First-principles data

KSrMoN₃ in Cc by BEEF-vdW => net spin moment 0.00 Bohr magnetons per atom
LiInTe₂ in I222 by r2SCAN+rVV10 => heat of formation -0.61 eV/atom
HfO₂ in P4₂/nmc by PBEsol => direction-averaged optical dielectric constant 5.134, directionally averaged long-wavelength refractive index 2.266, birefringence Δn (ne − no) -0.105; vs observed: HfO2 (phase not stated): electronic permittivity 4 (refractive index squared), refractive index 1.95 (infrared)
3R-Lu₂CCl₂ by optB86b-vdW => interlayer sliding barrier 1.05 meV/Å^2